Simulation summary

crystal, space group, theory, plasma frequency [eV], rms Fermi velocity [×10⁵ m/s], resistivity times mean free path [×10⁻¹⁶ Ω m²], lowest plasma frequency [eV], highest plasma frequency [eV], resistivity times mean free path along best axis [×10⁻¹⁶ Ω m²]
SrRh6SiP3, P-6m2, r2SCAN, 3.14, 3.53, 19.3, 2.95, 3.23, 18.7